{"formula": "Y3CBr5", "sg": "No. 2", "xc": "r2SCAN + SOC", "spin-splitting energy ΔE (VB) [meV]": 0.00, "α (VB spin splitting) [eV Å]": 0.00, "SOC-induced conduction-band spin splitting [meV]": 0.00, "conduction-band spin-splitting coefficient α [eV Å]": 0.00}
{"formula": "Pb2CrO7Te", "sg": "No. 14", "xc": "r2SCAN + SOC", "spin-splitting energy ΔE (VB) [meV]": 0.00, "α (VB spin splitting) [eV Å]": 0.00, "SOC-induced conduction-band spin splitting [meV]": 0.00, "conduction-band spin-splitting coefficient α [eV Å]": 0.00}
{"formula": "C8H24Cl4N2Pd", "sg": "No. 136", "xc": "r2SCAN + SOC", "spin-splitting energy ΔE (VB) [meV]": 0.00, "α (VB spin splitting) [eV Å]": 0.00, "SOC-induced conduction-band spin splitting [meV]": 0.00, "conduction-band spin-splitting coefficient α [eV Å]": 0.00}
{"formula": "LiHI", "sg": "No. 12", "xc": "r2SCAN + SOC", "spin-splitting energy ΔE (VB) [meV]": 0.00, "α (VB spin splitting) [eV Å]": 0.00, "SOC-induced conduction-band spin splitting [meV]": 0.00, "conduction-band spin-splitting coefficient α [eV Å]": 0.00}
{"formula": "Sn2BiYO7", "sg": "No. 74", "xc": "r2SCAN + SOC", "spin-splitting energy ΔE (VB) [meV]": 0.00, "α (VB spin splitting) [eV Å]": 0.00, "SOC-induced conduction-band spin splitting [meV]": 0.00, "conduction-band spin-splitting coefficient α [eV Å]": 0.00}
{"formula": "silica (SiO2)", "sg": "No. 182", "xc": "r2SCAN + SOC", "spin-splitting energy ΔE (VB) [meV]": 12, "SOC-induced conduction-band spin splitting [meV]": 0.00}
{"formula": "CaRe3(OH)3S4·3H2O", "sg": "No. 147", "xc": "r2SCAN + SOC", "spin-splitting energy ΔE (VB) [meV]": 0.00, "α (VB spin splitting) [eV Å]": 0.00, "SOC-induced conduction-band spin splitting [meV]": 0.00, "conduction-band spin-splitting coefficient α [eV Å]": 0.00}
{"formula": "C2H9N2O5PTi", "sg": "No. 14", "xc": "r2SCAN + SOC", "spin-splitting energy ΔE (VB) [meV]": 0.00, "α (VB spin splitting) [eV Å]": 0.00, "SOC-induced conduction-band spin splitting [meV]": 0.00, "conduction-band spin-splitting coefficient α [eV Å]": 0.00}